Calculated properties

With r2SCAN, we obtain for Ca3LaPd8 in R3m an energy above the convex hull of 4 meV atom⁻¹, a cohesive energy of the solid of 4.33 eV per atom, an electronic DOS g(EF) of 0.62 per eV per atom, a bare electronic specific heat coefficient γ of 17.5 mJ/(mol K²) and a density ρ of 8.03 g/cc.